Calculated properties

When MnVI6 (space group C2/m) is calculated with r2SCAN+U+rVV10, the volume of the unit cell is 566.7 Å³ and the number of atoms in the cell is 16. When tetragonal MgO4S (space group I-4) is calculated with HSE, the cell volume V is 212.3 Å³ and the number of formula units Z is 2. When cubic Mo3Pb (space group Pm-3n) is calculated with PET-OMat-S (machine-learned potential), the unit cell volume is 138.3 Å³ and the number of formula units Z is 2. When hexagonal Be4C4HfW (space group P63/mmc) is calculated with r²SCAN, the cell volume (Z = 2) is 171.6 Å³ and the volume per atom is 8.580 Å³. We ran r2SCAN+rVV10 on PdTeS (space group Cc) and found that its unit cell volume (12 atoms) is 256.9 Å³ and its volume per atom is 21.41 Å³. When tetragonal HfSeSi (space group P4/nmm) is calculated with GGA-PBE, the unit cell volume (Z = 2) is 109.5 Å³ and the volume per atom is 18.25 Å³. We ran PET-OMat-S (machine-learned potential) on orthorhombic CN2Zr3 (space group Immm) and found that its volume of the unit cell (12 atoms) is 149.4 Å³. When trigonal S6TiV5 (space group P-31m) is calculated with GGA-PBEsol, the conventional cell volume is 157.5 Å³ and the number of formula units Z is 1. We ran PBE+D3(BJ) on MoReS2Se2 (space group Cm) and found that its volume of the conventional unit cell (12 atoms) is 219.2 Å³. We ran r²SCAN on tetragonal Al4CdIn2La (space group P4/mmm) and found that its conventional cell volume is 185.8 Å³ and its number of atoms in the cell is 8. We ran r²SCAN on Sc2Co3Ir3B4 (space group P6/mmm) and found that its conventional cell volume is 140.5 Å³ and its number of formula units Z is 1. When tetragonal B3N4Sc (space group P-4m2) is calculated with optB86b-vdW, the unit cell volume is 60.96 Å³ and the number of atoms in the cell is 8.